{"formula": "Fe17Pr2 (Th2Zn17 type, R-3m, hexagonal axes, 57 atoms per cell)", "source": "lab-measured", "unit cell volume": "795 Å³, or 13.95 Å³ per atom"}